First-principles data

LuAP (Pnma) by r²SCAN, quasi-harmonic to first order => mean linear thermal expansion at 300 K by r2SCAN 7.1 10⁻⁶/K, mean linear thermal expansion from 300 to 1000 K by r2SCAN 8.7 10⁻⁶/K, mean Grüneisen parameter at 300 K by r2SCAN 1.52, thermal pressure coefficient at 300 K by r2SCAN 4.56 MPa/K
double perovskite LiBa2ReO6 by r²SCAN, quasi-harmonic to first order => mean linear thermal expansion at 300 K by r2SCAN 18.9 10⁻⁶/K, mean Grüneisen parameter at 300 K by r2SCAN 2.10, thermal pressure coefficient at 300 K by r2SCAN 5.15 MPa/K